DFT results

We ran r2SCAN on B2LaN3Ni2Y2 (#139) and found that its E_above_hull is 64 meV atom⁻¹, its atomisation energy per atom is 6.06 eV atom⁻¹, its DOS(E_F) is 0.30 per eV per atom, its bare Sommerfeld coefficient is 7.0 mJ/(mol K²) and its mass per unit volume is 6.43 g/cm^3.